Calculations on Zn on Cd's site in CdZnTe2 (space group P-4m2) (in the growth that favours it most) with r2SCAN+rVV10 with HSE06 band edges yield a defect formation energy of the 0 charge state for E$_F$ at the valence band edge of 0.01 eV.